First-principles data

r2SCAN+U+rVV10 predicts that AuFe2TlI8 [#12] has a normalized first moment of the occupied Au 5d projected density of states about the VBM of -3.12 eV, a number of 5p electrons per iodine atom in filled states of 5.3 and a normalized first moment of the occupied I 5p projected density of states about the VBM of -2.25 eV. r2SCAN+U predicts that UKBr5 [#15] has a normalized first moment of the occupied Br 4p projected density of states about the VBM of -1.64 eV. r2SCAN+rVV10 gives CaAg2SiTe4 [I-42m] a normalized first moment of the occupied Te 5p projected density of states about the VBM of -2.49 eV. r2SCAN+U gives CeK3Br6 [#14] a normalized first moment of the occupied Br 4p projected density of states about the VBM of -2.24 eV. r2SCAN+rVV10 gives NiNbRb2S4 [#70] a normalized first moment of the occupied S 3p projected density of states about the VBM of -3.02 eV. r2SCAN+rVV10 gives TaCu2AgSe4 [#111] a normalized first moment of the occupied Se 4p projected density of states about the VBM of -3.26 eV. r2SCAN+rVV10 gives CdInSbTe [R3m] a normalized first moment of the occupied Te 5p projected density of states about the VBM of -2.49 eV. r2SCAN+U gives RbMgPuBr6 [P-31c] a normalized first moment of the occupied Br 4p projected density of states about the VBM of -2.04 eV. r2SCAN+rVV10 predicts that CaAgTl2Br5 [#36] has a normalized first moment of the occupied Br 4p projected density of states about the VBM of -2.13 eV. r2SCAN+rVV10 predicts that Rb2MgThTe4 [P2/m] has a normalized first moment of the occupied Te 5s projected density of states about the VBM of -9.80 eV, a number of 5p electrons per tellurium atom in filled states of 4.9 and a normalized first moment of the occupied Te 5p projected density of states about the VBM of -1.42 eV. r2SCAN predicts that PuAgNaS3 [#11] has a normalized first moment of the occupied S 3p projected density of states about the VBM of -2.32 eV. r2SCAN+rVV10 predicts that C20H36NiS8 [#2] has a normalized first moment of the occupied S 3p projected density of states about the VBM of -3.91 eV.